Compound; Symmetry; Method; Result
CoCrO₄ (cobalt(II) chromate); Cmcm; HSE06 hybrid DFT; largest sphere-integrated Co moment magnitude 2.60 μB
CsCuInCl6; C2; HSE06 hybrid DFT; largest sphere-integrated Cu moment magnitude 0.67 μB
VPbRbCl₆; P312; HSE06 hybrid DFT; largest sphere-integrated V moment magnitude 1.76 μB
GaNiNa₂O₄; P2/m; HSE06 hybrid DFT; largest sphere-integrated Ni moment magnitude 0.90 μB
Ti₂MnBa₃O₉; P-3m1; HSE06 hybrid DFT; largest sphere-integrated Mn moment magnitude 2.67 μB
Cu₁₀MgO₂₆P₆; P-1; HSE06 hybrid DFT; largest sphere-integrated Cu moment magnitude 0.77 μB
Ni(NH2SO3)2·4H2O; P-1; HSE06 hybrid DFT; largest sphere-integrated Ni moment magnitude 1.73 μB
U₃O₈ (uranium(V,VI) oxide); Cmmm; HSE06 hybrid DFT; largest sphere-integrated U moment magnitude 0.87 μB